At the r²SCAN level, tetrataenite (NiFe) shows a CIELAB lightness of 84, an a* of -2, a yellowness (b*) of 5 and a CIELAB chroma C* of 6.